VRh₇ (space group Fm3̄m); PET-MAD-S 1.6 (machine-learned potential); volume of the conventional unit cell (Z = 4): 433.7 Å³; volume per atom: 13.55 Å³
TaRuGe (space group Pnma); HSE06; unit cell volume: 182.9 Å³; number of formula units Z: 4